La3Si5 (P-62c)
functional: r²SCAN
remark: metallic, and in good metals electrons carry most of the heat
K/μ: 1.40
speed of longitudinal sound waves: 5.53 km/s
vt: 3.34 km/s
Debye velocity: 3.70 km/s
ΘD: 384 K
amorphous limit of the lattice thermal conductivity: 0.83 W/m·K

Sn3Co2 (C2/c)
functional: r²SCAN
remark: metallic, and in good metals electrons carry most of the heat
K/μ: 2.01
speed of longitudinal sound waves: 4.26 km/s
vt: 2.33 km/s
Debye velocity: 2.60 km/s
ΘD: 290 K
amorphous limit of the lattice thermal conductivity: 0.70 W/m·K